Simulation summary

- PbAg₂Cl₄ in C2/m: r2SCAN+rVV10 me* along b 0.54 m_0, conduction-band effective mass at 2° from the c axis 1.2 m_0, electron effective mass at 2° from the normal to the bc plane 1.2 m_0